Simulation summary

Q: What does r2SCAN+U give for Fe₂Ca₃Ge₃O₁₂ garnet?
A: The mean Bader charge on calcium atoms is 1.62 e, the mean Bader charge on iron atoms is 1.99 e, the mean Bader charge on germanium atoms is 2.43 e and the mean Bader charge on oxygen atoms is -1.34 e.

Q: What does r2SCAN give for TiY (Pbcm)?
A: The largest sphere-integrated spin magnetisation is 0.90 μB and the ΔE (lowest non-altermagnetic order minus lowest altermagnetic order) is -25 meV per magnetic atom.

Q: What does r2SCAN give for GaNiBa (P2₁3)?
A: The elastic shear modulus is 12.5 GPa, the elastic modulus (E) is 34.7 GPa, the Poisson's ratio ν is 0.38, the theoretical density is 5.98 g cm⁻³, the hydrostatic bulk modulus is 49.9 GPa and the A^U is 0.01.

Q: What does r2SCAN give for MnScB₄ (P6/mmm)?
A: The Vzz(Sc) is 1.40 ×10²¹ V/m², the asymmetry parameter of the electric field gradient at Sc is 0.00, the absolute value of the nuclear quadrupole coupling constant of scandium is 7.46 MHz, the highest-frequency Sc NQR line is 1.60 MHz, the Vzz(Mn) is 1.48 ×10²¹ V/m² and the asymmetry parameter of the electric field gradient at Mn is 0.00.